Calculated properties

Ga7P7H3Cl3 in Pmn2_1, no. 31 was studied in r2SCAN+rVV10, where its total spin moment equals 0.00 μB per formula unit.
Within HSE06+D3, YPdSb in F-43m is found to have a total spin moment of 0.00 μB per formula unit.
CoMn2S2O4 in Cm, no. 8 was studied in HSE12s (remark: another spin order may be lower), where its total spin moment equals 5.34 μB per formula unit.
Pb2Zr in P6_222, no. 180 was studied in HSE06, where its total spin moment equals 0.00 μB per formula unit.
Within HSE06, Pt4PdNi5 in P4/mmm is found to have a total spin moment of 7.37 μB per formula unit.
CoV in Pm-3m, no. 221 was studied in mTASK, where its total spin moment equals 2.01 μB per formula unit.
In5Co4Fe in P4/mmm, no. 123 was studied in r2SCAN (remark: other calculations of this phase find no net moment), where its total spin moment equals 5.78 μB per formula unit.
Within r2SCAN, InNiC in P3m1, no. 156 is found to have a total spin moment of 0.00 μB per formula unit.
Within r2SCAN+rVV10, BePbF4 in I-42m, no. 121 is found to have a total spin moment of 0.00 μB per formula unit.
Within LDA, L10 PdNi in P4/mmm is found to have a total spin moment of 1.07 μB per formula unit.
BiCl3 in Fddd was studied in r2SCAN+rVV10, where its total spin moment equals 0.00 μB per formula unit.
Within r2SCAN+rVV10, MgCaTe2 in Pmc2_1, no. 26 is found to have a total spin moment of 0.00 μB per formula unit.
Within r2SCAN, Ta4GeC2Sb2 in P-6m2 is found to have a total spin moment of 0.00 μB per formula unit.
sphalerite-type CdTe was studied in HSEsol, where its total spin moment equals 0.00 μB per formula unit.
Within PBE, Al3V2C4 in P6_3/mmc, no. 194 is found to have a total spin moment of 0.00 μB per formula unit.
Ru2CaP2 in I4/mmm, no. 139 was studied in PBEsol, where its total spin moment equals 0.00 μB per formula unit.